Simulation summary

Task: estimate the r2SCAN result for monoclinic Sc2BiS (#12).
Answer: volume of the unit cell (8 atoms) 175.5 Å³ and volume per atom 21.94 Å³

Task: estimate the LDA result for B1 strontium monoxide.
Answer: volume of the unit cell (8 atoms) 130.0 Å³

Q: What does HSE06+D3(BJ) give for orthorhombic sulfurous anhydride (#19)?
A: The volume of the unit cell (12 atoms) is 217.3 Å³.

Q: What does r2SCAN+rVV10 give for rhombohedral Ba6N2Te3 (#167)?
A: The unit cell volume (hexagonal axes) is 2229 Å³ and the number of atoms in the cell is 66.

Task: estimate the r2SCAN result for YAlO3 (R-3c).
Answer: volume of the unit cell (hexagonal axes, Z = 6) 302.7 Å³ and volume per atom 10.09 Å³

Task: estimate the PBEsol result for trigonal Sn3SeTe2 (#164).
Answer: unit cell volume (6 atoms) 176.6 Å³ and volume per atom 29.43 Å³

Task: estimate the MS2 result for rock-salt GeS (Fm-3m).
Answer: unit cell volume (8 atoms) 155.7 Å³

Task: estimate the r2SCAN+rVV10 result for PdNi6Cu2Sn3 (P-3m1).
Answer: unit cell volume 156.8 Å³ and number of atoms in the cell 12

Task: estimate the MACE-MPA-0 (machine-learned potential) result for monoclinic Na2AgI3 (#12).
Answer: cell volume V 394.4 Å³ and number of atoms in the cell 12

Task: estimate the PET-OMat-S (machine-learned potential) result for orthorhombic TaNi2Si2 (#69).
Answer: volume of the unit cell 257.7 Å³, number of atoms in the cell 20 and volume per atom 12.88 Å³

Task: estimate the PBEsol result for rhombohedral Ca4Ga2As2S3 (#166).
Answer: volume of the unit cell (hexagonal axes) 739.9 Å³ and number of formula units Z 3

Q: What does PBEsol give for orthorhombic GeSc2SeTe3 (#44)?
A: The cell volume V (14 atoms) is 371.8 Å³.

Task: estimate the SG4 result for orthorhombic CdZnSSe (#25).
Answer: unit cell volume 93.85 Å³ and number of formula units Z 1

Task: estimate the PBE result for NaCl-type barium monosulfide.
Answer: unit cell volume (8 atoms) 272.6 Å³ and volume per atom 34.08 Å³

Q: What does r2SCAN give for monoclinic SrSnSe2 (#8)?
A: The unit cell volume (Z = 2) is 240.0 Å³.

Task: estimate the r2SCAN result for hexagonal Zr6AlSn2 (#189).
Answer: unit cell volume 202.7 Å³, number of formula units Z 1 and volume per atom 22.52 Å³